DFT results

According to DFT (r2SCAN), PbMg4Te2Se3 (Cm) has a G_VRH of 9.79 GPa, a polycrystalline Young's modulus (Hill) of 26.95 GPa, a Poisson's ratio (Hill) of 0.377, a longitudinal sound speed in the polycrystalline material of 3.412 km/s and a polycrystalline shear wave velocity of 1.517 km/s. According to SevenNet-0 (machine-learned potential), ScAsO3 (R3m) has a G_VRH of 26.80 GPa, a polycrystalline Young's modulus (Hill) of 72.13 GPa, a single-crystal elastic constant C11 of 151.4 GPa, a single-crystal elastic constant C12 of 86.89 GPa, a single-crystal elastic constant C13 of 45.59 GPa and a single-crystal elastic constant C33 of 88.76 GPa. At the PET-MAD-S 1.6 (machine-learned potential) level, SrPd2P4 (I4/mmm) shows a G_VRH of 32.69 GPa, a polycrystalline Young's modulus (Hill) of 87.75 GPa, a single-crystal elastic constant C11 of 166.3 GPa, a single-crystal elastic constant C12 of 52.45 GPa, a single-crystal elastic constant C13 of 57.80 GPa and a single-crystal elastic constant C33 of 164.9 GPa. According to MACE-MPA-0 (machine-learned potential), Sn4Se5 (I4/m) has a G_VRH of 16.86 GPa, a polycrystalline Young's modulus (Hill) of 43.81 GPa, a single-crystal elastic constant C11 of 66.53 GPa, a single-crystal elastic constant C12 of 19.29 GPa, a single-crystal elastic constant C13 of 17.53 GPa and a single-crystal elastic constant C33 of 87.24 GPa. According to PET-OMAD-S (machine-learned potential), LaWN2 (C2/m) has a G_VRH of 79.25 GPa, a polycrystalline Young's modulus (Hill) of 201.4 GPa, a Poisson's ratio (Hill) of 0.270, a longitudinal sound speed in the polycrystalline material of 5.003 km/s, a polycrystalline shear wave velocity of 2.807 km/s and a θ_D from the mean sound velocity of 381.6 K. Measurements on GaSb (F-43m) find a shear modulus of 34 GPa (polycrystal, 298 K) and a Young's modulus of 85 GPa (polycrystal, 298 K). Measurements on GaSb (sphalerite, F-43m) find a Knoop hardness of 4.48 GPa (varies by 0.27 GPa with indenter orientation). Measurements on GaSb (zincblende, F-43m) find a Poisson's ratio of 0.31. At the DFT (r2SCAN) level, wurtzite GaSb shows a G_VRH of 34.32 GPa, a polycrystalline Young's modulus (Hill) of 84.78 GPa, a relative energy vs. the sphalerite-type polymorph of 13.62 meV per atom, a Poisson's ratio (Hill) of 0.235 and a H_V (empirical estimate) of 5.182 GPa. At the MACE-MPA-0 (machine-learned potential) level, Hf2MoPb (P4/mmm) shows a G_VRH of 33.32 GPa, a polycrystalline Young's modulus (Hill) of 90.33 GPa, a single-crystal elastic constant C11 of 204.0 GPa, a single-crystal elastic constant C12 of 87.44 GPa, a single-crystal elastic constant C13 of 99.60 GPa and a single-crystal elastic constant C33 of 90.99 GPa. According to PET-MAD-S 1.6 (machine-learned potential), La2Rh3Ag (R-3m) has a G_VRH of 23.83 GPa, a polycrystalline Young's modulus (Hill) of 66.87 GPa, a single-crystal elastic constant C11 of 170.6 GPa, a single-crystal elastic constant C12 of 74.71 GPa, a single-crystal elastic constant C13 of 103.2 GPa and a single-crystal elastic constant C33 of 134.5 GPa. According to PET-OMat-S (machine-learned potential), Co2Pt2Ni (Imm2) has a G_VRH of 81.64 GPa, a polycrystalline Young's modulus (Hill) of 215.8 GPa, a Poisson's ratio (Hill) of 0.322, a longitudinal sound speed in the polycrystalline material of 4.628 km/s, a polycrystalline shear wave velocity of 2.372 km/s and a θ_D from the mean sound velocity of 336.7 K. At the PET-OMat-S (machine-learned potential) level, CoAg5Al (I4mm) shows a G_VRH of 28.02 GPa, a polycrystalline Young's modulus (Hill) of 76.67 GPa, a single-crystal elastic constant C11 of 142.0 GPa, a single-crystal elastic constant C12 of 63.54 GPa, a single-crystal elastic constant C13 of 88.83 GPa and a single-crystal elastic constant C33 of 107.2 GPa. According to PET-OMAD-S (machine-learned potential), VAgGa2 (P4/mmm) has a G_VRH of 19.13 GPa, a polycrystalline Young's modulus (Hill) of 54.37 GPa, a single-crystal elastic constant C11 of 213.3 GPa, a single-crystal elastic constant C12 of 59.18 GPa, a single-crystal elastic constant C13 of 96.20 GPa and a single-crystal elastic constant C33 of 124.3 GPa. According to SevenNet-l3i5+D3(BJ) (machine-learned potential), LiO2Br (P42/ncm) (same cell size and shape as LiO2Cl) has a G_VRH of 11.89 GPa, a polycrystalline Young's modulus (Hill) of 32.82 GPa, a single-crystal elastic constant C11 of 55.85 GPa, a single-crystal elastic constant C12 of 44.75 GPa, a single-crystal elastic constant C13 of 40.18 GPa and a single-crystal elastic constant C33 of 50.26 GPa. According to PET-OMat-S (machine-learned potential), Mn3Fe4Pd3Ni4 (P4mm) has a G_VRH of 74.83 GPa, a polycrystalline Young's modulus (Hill) of 195.4 GPa, a single-crystal elastic constant C11 of 276.9 GPa, a single-crystal elastic constant C12 of 58.77 GPa, a single-crystal elastic constant C13 of 146.5 GPa and a single-crystal elastic constant C33 of 274.0 GPa. At the DFT (r2SCAN) level, Na2NbVS4 (P-6m2) shows a G_VRH of 55.21 GPa, a polycrystalline Young's modulus (Hill) of 135.3 GPa, a single-crystal elastic constant C11 of 170.9 GPa, a single-crystal elastic constant C12 of 51.49 GPa and a single-crystal elastic constant C13 of 35.68 GPa. At the PET-OMat-S (machine-learned potential) level, Rh5Pb (Cmmm) shows a G_VRH of 75.67 GPa, a polycrystalline Young's modulus (Hill) of 200.7 GPa, a highest zone-center phonon frequency of the computed cell of 191.8 1/cm, a Poisson's ratio (Hill) of 0.326, a longitudinal sound speed in the polycrystalline material of 4.779 km/s and a polycrystalline shear wave velocity of 2.426 km/s. At the DFT (PBEsol) level, IrAuF6 (R-3) shows a G_VRH of 3.29 GPa, a polycrystalline Young's modulus (Hill) of 9.46 GPa, a single-crystal elastic constant C11 of 32.15 GPa, a single-crystal elastic constant C12 of 20.10 GPa, a single-crystal elastic constant C13 of 23.03 GPa and a single-crystal elastic constant C33 of 42.99 GPa.